We ran r2SCAN+U on triclinic BiMnO5V (P-1, triclinic) and found that its vibrational entropy (50 K) is 16.8 J/(mol K), its vibrational entropy (100 K) is 52.8 J/(mol K), its vibrational entropy (200 K) is 122.4 J/(mol K), its vibrational entropy (298 K) is 179.2 J/(mol K), its vibrational entropy (600 K) is 299.2 J/(mol K) and its vibrational entropy (1000 K) is 396.0 J/(mol K).
When monoclinic Au3PdZn2 (C2/m, monoclinic) is calculated with DFT (r2SCAN), the energy above hull is 60 meV/atom, the cohesive energy is 3.12 eV/atom, the states at Fermi level is 0.28 per eV per atom, the unenhanced Sommerfeld coefficient is 4.02 mJ/(mol K²), the density is 13.94 g/cm³ and the formation energy with spin-orbit coupling is -0.244 eV/atom.
When monoclinic Au8Mg2Sb (C2/m, monoclinic) is calculated with DFT (r2SCAN), the energy above hull is 76 meV/atom, the cohesive energy is 3.27 eV/atom, the states at Fermi level is 0.30 per eV per atom, the unenhanced Sommerfeld coefficient is 7.7 mJ/(mol K²), the density is 14.5 g/cm³ and the formation energy with spin-orbit coupling is -0.231 eV/atom.
We ran PET-OMAD-S (machine-learned potential) on tetragonal Au3Pt (P4/mmm, tetragonal) and found that its lowest optical phonon at the zone centre (negative if imaginary) is 59.42 cm⁻¹, its mean linear thermal expansion coefficient at 300 K is 13.93 10⁻⁶/K, its mean Grüneisen parameter at 300 K is 3.132, its heat capacity at constant pressure at 300 K is 101.52 J/(mol K) and its entropy at 298.15 K is 181.24 J/(mol K).
When hexagonal AuC2GeMo4 (P-6m2, hexagonal) (ε_[11-20] = -2.4%, uniaxial) is calculated with PBEsol+DMFT, the electronic heat capacity coefficient γ is 11.008 mJ/(mol K²).
We ran DFT (r2SCAN) on ZrCrAs (P-62m) and found that its energy above hull is 141 meV/atom, its cohesive energy is 4.76 eV/atom, its states at Fermi level is 0.66 per eV per atom, its unenhanced Sommerfeld coefficient is 4.68 mJ/(mol K²) and its density is 7.19 g/cm³.
When Nb3CoAl2C (Fd-3m) is calculated with DFT (r2SCAN), the energy above hull is 0.0 meV/atom, the cohesive energy is 6.13 eV/atom, the states at Fermi level is 0.50 per eV per atom, the unenhanced Sommerfeld coefficient is 8.19 mJ/(mol K²) and the density is 6.88 g/cm³.
When trigonal Ba3O9Te2Zn (P-3m1, trigonal) is calculated with DFT (r2SCAN), the energy above hull is 88 meV/atom, the cohesive energy is 4.60 eV/atom, the states at Fermi level is 0.018 per eV per atom, the unenhanced Sommerfeld coefficient is 0.6 mJ/(mol K²), the density is 6.75 g/cm³ and the formation energy with spin-orbit coupling is -2.074 eV/atom.
When Mg5Al9 (R-3m) is calculated with DFT (r2SCAN), the energy above hull is 56 meV/atom, the cohesive energy is 2.88 eV/atom, the states at Fermi level is 0.38 per eV per atom, the unenhanced Sommerfeld coefficient is 12.6 mJ/(mol K²) and the density is 2.27 g/cm³.
We ran DFT (r2SCAN) on monoclinic Ca2GeZn2 (C2/m, monoclinic) and found that its energy above hull is 61 meV/atom, its cohesive energy is 2.66 eV/atom, its states at Fermi level is 0.29 per eV per atom, its unenhanced Sommerfeld coefficient is 3.40 mJ/(mol K²) and its density is 4.17 g/cm³.
We ran r2SCAN+rVV10 on hexagonal AlBa6Sb2 (P-62m, hexagonal) and found that its energy above hull is 28 meV/atom, its cohesive energy is 3.30 eV/atom, its states at Fermi level is 0.58 per eV per atom, its unenhanced Sommerfeld coefficient is 12.33 mJ/(mol K²), its density is 4.76 g/cm³ and its formation energy with spin-orbit coupling is -0.782 eV/atom.
When MoNiB (Pnma) is calculated with DFT (r2SCAN), the energy above hull is 15 meV/atom, the cohesive energy is 5.90 eV/atom, the states at Fermi level is 0.59 per eV per atom, the unenhanced Sommerfeld coefficient is 4.20 mJ/(mol K²) and the density is 8.98 g/cm³.
We ran a learned potential, harmonic, on a structure that the potential relaxed and DFT didn't on Sr6Mg2Cd12SnAs14 (P-3) (element: Sn) and found that its ratio of the lowest phonon gap's upper edge to its lower (1 if there is no gap) by a learned potential is 1.23, its zero-point energy by a learned potential is 23.7 meV per atom, its vibrational entropy at 298 K by a learned potential is 1410 J/(mol K), its mean frequency of Sn's vibrations by a learned potential is 58 cm⁻¹ and its root-mean-square displacement of Sn along one axis at 298 K by a learned potential is 0.172 Å.
We ran PBEsol+DMFT on trigonal HfSe2Te2V (P3m1, trigonal) and found that its electronic heat capacity coefficient γ is 39.510 mJ/(mol K²).
We ran DFT (r2SCAN) on VRuIrAl (F-43m) and found that its energy above hull is 43 meV/atom, its cohesive energy is 6.16 eV/atom, its states at Fermi level is 0.64 per eV per atom, its unenhanced Sommerfeld coefficient is 6.04 mJ/(mol K²), its density is 11.44 g/cm³ and its formation energy with spin-orbit coupling is -0.732 eV/atom.
When Sr2Zn6Si3 (P-62m) is calculated with DFT (r2SCAN), the energy above hull is 18 meV/atom, the cohesive energy is 2.73 eV/atom, the states at Fermi level is 0.19 per eV per atom, the unenhanced Sommerfeld coefficient is 5.0 mJ/(mol K²) and the density is 5.13 g/cm³.
When monoclinic AsGaSe (Pm, monoclinic) is calculated with r2SCAN, harmonic, the ratio of the lowest phonon gap's upper edge to its lower (1 if there is no gap) by r2SCAN is 1.13, the zero-point energy by r2SCAN is 29.8 meV per atom and the vibrational entropy at 298 K by r2SCAN is 108.0 J/(mol K).
We ran PBEsol+DMFT on tetragonal Ga2MgTi (P4/mmm, tetragonal) (lattice parameters set to MgZrGa2 values) and found that its electronic heat capacity coefficient γ is 5.160 mJ/(mol K²).
We ran DFT (r2SCAN) on tetragonal LaMg2RuSr (P4/mmm, tetragonal) and found that its energy above hull is 68 meV/atom, its cohesive energy is 3.20 eV/atom, its states at Fermi level is 0.71 per eV per atom, its unenhanced Sommerfeld coefficient is 8.40 mJ/(mol K²) and its density is 4.24 g/cm³.
When orthorhombic Mg2ZnZr (Pmmm, orthorhombic) is calculated with DFT (r2SCAN), the energy above hull is 80 meV/atom, the cohesive energy is 2.73 eV/atom, the states at Fermi level is 0.46 per eV per atom, the unenhanced Sommerfeld coefficient is 4.32 mJ/(mol K²) and the density is 4.34 g/cm³.
When WMoSe2S2 (P3m1) is calculated with r2SCAN+rVV10, the vibrational entropy (50 K) is 10.8 J/(mol K), the vibrational entropy (100 K) is 40.2 J/(mol K), the vibrational entropy (200 K) is 103.8 J/(mol K), the vibrational entropy (298 K) is 153.0 J/(mol K), the vibrational entropy (600 K) is 250.8 J/(mol K) and the vibrational entropy (1000 K) is 325.8 J/(mol K).
When tetragonal CuMg2Rh5Si2 (P4/mbm, tetragonal) is calculated with DFT (r2SCAN), the energy above hull is 67 meV/atom, the cohesive energy is 5.01 eV/atom, the states at Fermi level is 0.40 per eV per atom, the unenhanced Sommerfeld coefficient is 9.5 mJ/(mol K²) and the density is 7.92 g/cm³.
We ran PBEsol+DMFT on cubic Co2ErZr (Fm-3m, cubic) (+3% biaxial strain parallel to (110)) and found that its electronic heat capacity coefficient γ is 16.488 mJ/(mol K²).
When hexagonal CGa2Mo2 (P6_3/mmc, hexagonal) is calculated with DFT (r2SCAN), the vibrational entropy (50 K) is 11.0 J/(mol K), the vibrational entropy (100 K) is 41.0 J/(mol K), the vibrational entropy (200 K) is 95.5 J/(mol K), the vibrational entropy (298 K) is 135.5 J/(mol K), the vibrational entropy (600 K) is 215.0 J/(mol K) and the vibrational entropy (1000 K) is 277.0 J/(mol K).
When tetragonal HfMn2Nb (P4/mmm, tetragonal) is calculated with PBEsol+DMFT, the electronic heat capacity coefficient γ is 12.636 mJ/(mol K²).
When tetragonal BiNbSi (P4/nmm, tetragonal) is calculated with PBEsol+DMFT, the electronic heat capacity coefficient γ is 2.412 mJ/(mol K²).
We ran PBEsol+DMFT on tetragonal CoNi4Pt5 (P4/mmm, tetragonal) (applied [110]–[001] shear of +3.6%) and found that its electronic heat capacity coefficient γ is 83.61 mJ/(mol K²).
When orthorhombic PdScZn (Cmcm, orthorhombic) is calculated with r2SCAN, quasi-harmonic to first order, at constant pressure, with the electrons' part, if any, the heat capacity at constant pressure at 300 K by r2SCAN is 73.8 J/(mol K).
We ran DFT (r2SCAN) on tetragonal AlAuY2 (P4/mmm, tetragonal) and found that its energy above hull is 53 meV/atom, its cohesive energy is 4.48 eV/atom, its states at Fermi level is 0.47 per eV per atom, its unenhanced Sommerfeld coefficient is 4.40 mJ/(mol K²), its density is 7.11 g/cm³ and its formation energy with spin-orbit coupling is -0.681 eV/atom.
We ran DFT (r2SCAN) on HfZrO4 (P-1) and found that its vibrational entropy (50 K) is 4.8 J/(mol K), its vibrational entropy (100 K) is 22.8 J/(mol K), its vibrational entropy (200 K) is 67.2 J/(mol K), its vibrational entropy (298 K) is 107.4 J/(mol K), its vibrational entropy (600 K) is 196.2 J/(mol K) and its vibrational entropy (1000 K) is 268.8 J/(mol K).
When Y2Ni5Zn5 (Pmmm) is calculated with DFT (r2SCAN), the energy above hull is 36 meV/atom, the cohesive energy is 3.60 eV/atom, the states at Fermi level is 0.54 per eV per atom, the unenhanced Sommerfeld coefficient is 15.1 mJ/(mol K²) and the density is 7.51 g/cm³.
We ran r2SCAN+rVV10 on Sr2AgSb2 (C2/m) and found that its energy above hull is 87 meV/atom, its cohesive energy is 3.43 eV/atom, its states at Fermi level is 0.04 per eV per atom, its unenhanced Sommerfeld coefficient is 0.50 mJ/(mol K²), its density is 5.63 g/cm³ and its formation energy with spin-orbit coupling is -0.900 eV/atom.